Calculations on TiNi2Ga (P4/mmm) (-0.8% isotropic strain within the (001) plane) with r²SCAN yield a strain normal to the (001) plane of 0.927 %.

With r²SCAN, we obtain for K2BeGeTe4 (I-4) (+1% biaxial strain in the (001) plane) a strain normal to the (001) plane of -1.379 %.

Calculations on Ta2Ni3 (P4/nmm) (-1% isotropic strain within the (001) plane) with r²SCAN yield a strain normal to the (001) plane of 0.902 %.